Compound	Symmetry	Method	Remark	Result
PtAu	R-3m	EAM (force field)	-	cell volume (hexagonal axes, Z = 3) 102.6 Å³; volume per atom 17.10 Å³
lithium bismuth titanium oxide LiBiTi2O6	R3, rhombohedral	r2SCAN	-	conventional cell volume (hexagonal axes) 343.5 Å³; number of atoms in the cell 30
Mg2CuO3	Immm	SevenNet-l3i5 (machine-learned potential)	-	unit-cell volume 115.9 Å³; number of formula units Z 2
calcium lanthanum aluminum sulfide CaLaAlS4	P21/m, monoclinic	PET-MAD-S 1.6 (machine-learned potential)	-	cell volume (14 atoms) 330.6 Å³
molybdenum tungsten hydride MoW2H3	Cmcm, orthorhombic	MACE-MPA-0 (machine-learned potential)	-	conventional cell volume 212.6 Å³; number of atoms in the cell 24
Fe4IrAl5 intermetallic	P4/mmm, tetragonal	PET-OMat-S (machine-learned potential)	-	cell volume V (10 atoms) 122.5 Å³
Tm2GeI2	R-3m	r²SCAN+rVV10	-	volume of the conventional unit cell (hexagonal axes, Z = 3) 466.2 Å³
HfH2S	R3m	r²SCAN+rVV10	-	volume of the unit cell (hexagonal axes, Z = 3) 130.2 Å³; volume per atom 10.85 Å³
indium(II) selenide (InSe)	Pnnm, orthorhombic	vdW-DF3-opt1	doubtful: it relaxed to a cell whose proportions differ from the given one's by over 8%	cell volume V (Z = 4) 206.1 Å³
IrCo2	C2/c	MACE-MPA-0 (machine-learned potential)	-	unit-cell volume 146.3 Å³; number of formula units Z 4; volume per atom 12.19 Å³
NiTl3 intermetallic	P42/mnm, tetragonal	r2SCAN	-	volume of the conventional unit cell (Z = 4) 379.7 Å³
Ag2GeTe3	Imm2, orthorhombic	r2SCAN	-	volume of the unit cell 376.7 Å³; number of atoms in the cell 12